First-principles data

* DySBr (Pmmn, no. 59): HSE06 hybrid DFT (remark: 4f levels left out) calculated monolayer energy gap 3.92 eV
* Ag3Cl2F (I4/mmm): r2SCAN meta-GGA mean atomic volume 19.3 Å³/atom
* CrTiMoO₆ (P4₂nm, no. 102): r2SCAN+U and HSE06 (remark: signs depend on the cell's orientation) piezoelectric stress constant (e15) 0.76 C/m2, piezoelectric stress constant (e31) 0.51 C/m2, piezoelectric stress constant (e33) 1.49 C/m2
* ZrGe₂(010) [Cmcm] on SrMoO₄(001) [I4₁/a]: r2SCAN+rVV10 shortest film–substrate distance 2.06 Å, interfacial dipole shift 0.176 eV
* Mg₂Si(110) [Fm3̄m] covered by Cr(110) [Im3̄m]: r2SCAN+rVV10 with HSE06 band edges (remark: this method failed a lab check: a barrier's change between two metals on one substrate) φBn -0.260 eV, φBp 0.798 eV
* Zr₆AuGa (Pm3̄, no. 200): r2SCAN meta-GGA DOS at the Fermi level (SOC included) 0.93 per eV per atom
* CrRuF₆ (R3̄, no. 148): r2SCAN+U E_above_hull 12 meV per atom, density 4.65 g cm⁻³
* SrSnTeO₆ (P312, no. 149), F replacing O, optimal growth conditions for forming the defect: r2SCAN with HSE06 band edges defect formation energy with EF halfway between the VBM and CBM 0.60 eV